{"formula": "YbRe2 intermetallic", "sg": "P6_3/mmc", "xc": "r2SCAN", "magnitude of the Yb spin magnetic moment with spin-orbit coupling [Bohr magnetons]": 0.26}
{"formula": "magnesium dibromide", "sg": "P-3m1", "xc": "r2SCAN+rVV10", "B/G": 1.72, "vl [km s⁻¹]": 3.14, "transverse sound velocity [km s⁻¹]": 1.80, "Debye velocity [km s⁻¹]": 2.00, "Debye temp. [K]": 199, "minimal lattice thermal conductivity (k_min) [W/(m K)]": 0.42}
{"formula": "CsMnF4", "sg": "P4/n", "case": "(001) surface, ending in half a plane of Cs over Cs", "xc": "r2SCAN+U", "filled surface-state position with respect to the VB maximum [eV]": 0.10, "mean tensile surface stress (τ11 + τ22)/2 [N/m]": -0.8}
{"formula": "Ca3Pd intermetallic", "sg": "Pnma", "xc": "r2SCAN", "rms vibrational amplitude of calcium along a single axis at T = 0 K [Å]": 0.060, "rms vibrational amplitude of palladium along a single axis at T = 0 K [Å]": 0.052}
{"formula": "gallium aluminum selenide Ga3AlSe4", "sg": "P6_3mc", "xc": "r2SCAN+rVV10", "F_vib(50 K) [meV/atom]": 32, "F_vib(100 K) [meV/atom]": 28, "F_vib(200 K) [meV/atom]": 8, "F_vib(298 K) [meV/atom]": -23, "F_vib(600 K) [meV/atom]": -159, "F_vib(1000 K) [meV/atom]": -398}
{"formula": "titanium nitride Ti3N", "sg": "Cmmm", "xc": "r2SCAN", "density ρ [g/cc]": 4.778, "average nearest-neighbour interatomic distance [Å]": 2.061, "unit-cell parameter a [Å]": 4.357, "lattice constant b [Å]": 8.476, "lattice parameter c [Å]": 2.967, "mean N-site bond distance (CN = 6) [Å]": 2.074}
{"formula": "CsBa2Au2Bi intermetallic", "sg": "P-3m1", "xc": "r2SCAN+rVV10", "V/N [Å3/atom]": 35.1}
{"formula": "rutile titanium(IV) oxide", "case": "copper-for-titanium substitution (CuTi), under the most favorable growth conditions for the defect", "xc": "r2SCAN with HSE06 band edges", "remark": "further charges may be stable", "formation energy at the VBM for charge state -1 [eV]": 3.08, "formation energy at the VBM for charge state -2 [eV]": 4.45, "formation energy at the VBM for charge state -3 [eV]": 6.84}
{"formula": "CoAl3 intermetallic", "sg": "P4/mmm", "xc": "BEEF-vdW", "softest optical mode frequency at q = 0 (negative if unstable) [cm-1]": 103.6}
{"formula": "amorphous Ta2O5-Al2O3-HfO2 (33.3 mol% HfO2 and 30 mol% Al2O3, balance Ta2O5)", "xc": "r2SCAN with HSE06's shift", "remark": "a learned potential made the glass", "calculated optical band gap Eg from the Tauc plot [eV]": 4.842, "n(633 nm)": 1.959}
{"formula": "zirconium titanium oxide Zr3TiO8", "sg": "I-42m", "case": "aluminum-for-zirconium substitution (AlZr), 4d position, fractional coordinates 0, 0.5, 0.25", "xc": "HSE06", "(+/2+) charge transition level above the VBM [eV]": 1.02, "(+/2+) charge transition level below the CBM [eV]": 4.11, "(-/+) charge transition level above the VBM [eV]": 1.10, "(-/+) charge transition level below the CBM [eV]": 4.03}
{"formula": "CuAl0.1Sc0.9O2", "sg": "P6_3/mmc", "case": "random substitutional alloy", "xc": "HSE06", "band gap from the valence band maximum to the conduction band edge near k = (0.42, 0.15, 0.06) [eV]": 3.93, "gap from the valence-band maximum to the Γ-point conduction-band edge [eV]": 3.94}